First-principles data

tetragonal RhPaTiO6 (P42nm, #102) by r²SCAN => magnitude of e²qQ/h at the Ti site 11.3 MHz, highest-frequency Ti NQR line 2.22 MHz
hexagonal ZrCu2Zn3 (P6/mmm, #191) by r²SCAN => shear modulus μ 72.1 GPa, modulus of elasticity in tension 183 GPa, Poisson's coefficient ν 0.27, mass per unit volume 7.91 g cm⁻³, bulk modulus (K) 132 GPa, Ranganathan–Ostoja-Starzewski anisotropy index 0.06
Cs2HfF6 (P-3m1), Sc on Hf's site by HSE06 (remark: further charges may be stable) => ε(-/0) − Ev 2.11 eV, Ec − ε(-/0) 7.47 eV
trirutile NiSb2O6 by r²SCAN+U => mass per unit volume 6.58 g cm⁻³, energy above the convex hull of competing phases -163 meV atom⁻¹
orthorhombic YZrZn (Cmcm, #63) by r²SCAN => spectral reflectance R(λ) at 450 nm 56 %, spectral reflectance R(λ) at 550 nm 54 %, spectral reflectance R(λ) at 633 nm 51 %, spectral reflectance R(λ) at 650 nm 51 %
tetragonal MgRuP (P4/nmm, #129) by r²SCAN => free-carrier plasma frequency 4.18 eV, root-mean-square Fermi velocity 4.46 ×10⁵ m/s, ρ·λ 13.8 ×10⁻¹⁶ Ω m², min. plasma freq. 2.35 eV, ωp,max 4.84 eV, product of resistivity and electron mean free path along the most favourable axis 10.4 ×10⁻¹⁶ Ω m²
tetragonal Sr2RuAgN (P4/mmm, #123) by HSE03 => lowest ω_opt(Γ) (< 0 if imaginary) 33.38 cm-1
cubic Ba2ScSbO6 (Fm-3m, #225) by r²SCAN => bulk modulus 154 GPa
Na(110) covered by Al(110), fit 3 by r²SCAN+rVV10 => work of separation W_sep 0.937 J/m^2, shortest interatomic distance across the interface 2.98 Å, contact potential difference Φ(film) − Φ(substrate) 1.21 eV
orthorhombic Ba2TmCu3O7 (Pmmm, #47) by PBEsol => shear modulus μ 63 GPa, modulus of elasticity in tension 164 GPa
ScAgAu2 (Pmmn) by r²SCAN => ε′(633 nm) -6.0, ε″(633 nm) 11
orthorhombic In3AlNSb3 (Amm2, #38), under +4.5% shear between [010] and [001] by r²SCAN+D3(BJ) => density of states within about 0.2 eV of the Fermi energy 0.204 states/eV per atom, strain energy Es 4.393 meV atom⁻¹, shear stress σs 1.168 GPa
Au2PbP2 (Cmcm) by r²SCAN+rVV10 => mass per unit volume 10.57 g cm⁻³, energy above the convex hull of competing phases -39 meV atom⁻¹, E_coh 3.72 eV per atom, electronic density of states at the Fermi level N(EF) 0.34 per eV per atom
tetragonal Sc4Rh3Ir (I4/mmm, #139) by r²SCAN => ρλ along the worst axis 21.0 ×10⁻¹⁶ Ω m²
orthorhombic Sc2CoP (Amm2, #38) by r²SCAN => single-crystal elastic constant C44 63.0 GPa, single-crystal elastic constant C55 87.5 GPa, single-crystal elastic constant C66 92.4 GPa
monoclinic La2CoRu (P21/m, #11) by r²SCAN => La 5d PDOS at EF (states/eV/La atom) 0.55, La 4f PDOS at EF (states/eV/La atom) 0.050, Co 3d PDOS at EF (states/eV/Co atom) 0.59, Ru 4d PDOS at EF (states/eV/Ru atom) 0.42
La4Zn2O (I4/mmm), (001) surface, 21.8 Å film by LDA => density of states within about 0.2 eV of the Fermi energy 0.761 states/eV per atom
monoclinic RbCoHfS3 (P21/m, #11) by r²SCAN => DOS effective mass md* of the conduction band 0.99 m₀, effective density of states at the conduction band edge at room temperature 2.5e+19 cm⁻³, gap to the next-higher conduction band in the same spin channel 0.29 eV, effective mass of holes 4.4 m₀, hole DOS effective mass 7.4 m₀, effective density of states at the valence band edge at room temperature 5.1e+20 cm⁻³
Pmc21 AlInN2(010) [wurtzite (10-10)] on Cmc21 Si2N2O(110) by r²SCAN+rVV10 => work of separation W_sep 2.08 J/m^2, shortest interatomic distance across the interface 1.78 Å, interface dipole -0.773 eV
monoclinic AgZn(SO4)2 (C2/m, #12) by PBEsol+U => clamped-ion dielectric permittivity ε(∞) 6.21, phonon contribution to the static permittivity 5.62, refr. index 2.49, n_max − n_min 0.955, sub-bandgap reflectance 0.183, electronic polarizability αe 22.6 Å³ per formula unit
LaRhPdBiAs (P4/nmm) by MACE-MPA-0 (machine-learned potential) => bulk modulus 89 GPa
rhombohedral CoSnO3(11-20) (R3c, #161), terminated by O over O and O, from the bulk band edges by r²SCAN+U => surface electron affinity 5.50 eV
Ca2Pt4CuP3 (P-4m2) by r²SCAN => density of states at the Fermi level with spin-orbit coupling 0.41 per eV per atom, binding energy per atom relative to free atoms (SOC included) 4.72 eV per atom
tetragonal ScZr4TiGe4 (P4/m, #83) by HSE06 => bulk modulus 131 GPa